[HSE06, with a core hole] indium tantalum oxide (In3TaO6) [P312, #149], element: O: difference between the highest and lowest site-resolved oxygen 1s binding energies in HSE06 = 0.00 eV